Within r²SCAN, RhBeAl [Pnma] is found to have an E_f of -0.62 eV per atom.

Within LDA, Al3P2N [No. 44] (remark: doubtful: it includes the strain energy of another functional's geometry) is found to have an E_f of -0.83 eV per atom.

Within r²SCAN, KLaVO4 [No. 129] is found to have an E_f of -2.97 eV per atom.

KSbSe2 [No. 15] was studied in r²SCAN, where its E_f equals -0.83 eV per atom.

La2ZnFeO6 [No. 14] was studied in r²SCAN+U, where its E_f equals -2.72 eV per atom.

A two-dimensional (2D) nanosheet of Zr3Se4Te2 was studied in PET-MAD-S 1.6 (machine-learned potential) (remark: doubtful: it includes the strain energy of another functional's geometry), where its E_f equals -1.40 eV per atom.

Within GGA-PBE, ScYGaN3 [No. 156] is found to have an E_f of -1.13 eV per atom.

Within r²SCAN, NaLaS2 (sodium lanthanum sulfide) [No. 14] is found to have an E_f of -2.03 eV per atom.

ZnSi(OH)6 [No. 146] was studied in r²SCAN, where its E_f equals -1.50 eV per atom.

Within r²SCAN+D4, WMo2Se4S2 [No. 156] is found to have an E_f of -0.80 eV per atom.

SiCl2 (silicon dichloride) [No. 62] was studied in r²SCAN+rVV10, where its E_f equals -1.17 eV per atom.

Within r²SCAN+rVV10, Cd7Se6Cl2 [No. 115] is found to have an E_f of -0.84 eV per atom.

Within r²SCAN, LiMn2Ti3O8 [No. 12] is found to have an E_f of -2.72 eV per atom.

Within HSE, NaLuCdTe3 [R3m] is found to have an E_f of -1.15 eV per atom.

Cs2LiBiBr6 [No. 164] was studied in r²SCAN+rVV10, where its E_f equals -1.55 eV per atom.

Within GGA-PBEsol, KSi2BO6 [No. 1] is found to have an E_f of -2.67 eV per atom.